First-principles data

Formula  Symmetry  Theory  Unit cell volume [Å³]  Number of formula units Z
tetragonal GeTa2  I4/mcm  r2SCAN  201.1  4